Task: estimate the r2SCAN+rVV10 result for C₁₀H₇BF₂ in P2₁/c, No. 14.
Answer: cell volume V 773.6 Å³, number of formula units Z 4 and volume per atom 9.670 Å³

Q: What does r2SCAN give for CoAgAl₅ in R3m, No. 160?
A: The cell volume V (hexagonal axes) is 314.9 Å³ and the number of atoms in the cell is 21.

Q: What does optB88-vdW give for WMo₃Te₈ in P-6m2, No. 187?
A: The cell volume V is 327.1 Å³ and the number of formula units Z is 1.

Q: What does PET-OMat-S (machine-learned potential) give for K₃In₂Br₅ in I4/mmm, No. 139?
A: The cell volume V is 752.0 Å³ and the number of formula units Z is 2.

Task: estimate the PBEsol result for Ti₃ZnB₄ in Pmmm, No. 47.
Answer: cell volume V 79.49 Å³ and number of atoms in the cell 8

Q: What does PBE0 give for orthorhombic LiInS₂?
A: The cell volume V (Z = 4) is 365.4 Å³.

Q: What does HSE06 give for Na₂MnRuO₄ in P2/m, No. 10?
A: The cell volume V (8 atoms) is 85.20 Å³ and the volume per atom is 10.65 Å³.

Task: estimate the PBEsol result for CuPt-ordered Ga₂PAs in R3m, No. 160.
Answer: cell volume V (hexagonal axes) 256.1 Å³, number of formula units Z 3 and volume per atom 21.34 Å³